Computed values

Q: What does TASK give for NiCu$_{3}$Al$_{8}$ (C222) (external pressure of 12 GPa)?
A: The D(E) averaged from about 0.4 eV below to about 0.4 eV above E$_{F}$ is 0.297 states/eV per atom.

Task: estimate the DFT (r2SCAN) result for substitutional In on the Sn site in PdSnF$_{6}$ (R$\bar{3}$) (1/4 substitution).
Answer: D(E) averaged from about 0.4 eV below to about 0.4 eV above E$_{F}$ 0.430 states/eV per atom

Task: estimate the vdW-DF2 result for neutral interstitial H in LaCoNi (P$\bar{6}$m2) (24-atom supercell).
Answer: D(E) averaged from about 0.4 eV below to about 0.4 eV above E$_{F}$ 1.100 states/eV per atom

Task: estimate the hybrid DFT (HSE06) result for Ga substituting for Cu in infinite-layer SrCuO2 (P4/mmm) (1 in 8).
Answer: D(E) averaged from about 0.4 eV below to about 0.4 eV above E$_{F}$ 0.125 states/eV per atom